Calculated properties

[G0W0 from HSE06] rock-salt NiO, start: HSE06: G0W0 quasiparticle band gap with an HSE06 starting point = 5.00 eV, smallest same-spin direct gap from G0W0 on top of HSE06 = 5.37 eV, spin splitting of the conduction band edge (HSE06+G0W0) = 0.00 eV, energy separation between spin-up and spin-down valence band maxima from one-shot GW on HSE06 = 0.00 eV [expt.: band gap = 3.7 eV (rock salt)]